r²SCAN+rVV10 gives BaPbO3(121)/Ba2BiSbO6(11-20) a work of separation per unit area of 2.11 J/m², a smallest cross-interface atomic separation of 2.02 Å and a potential step due to the interface dipole of 0.74 eV.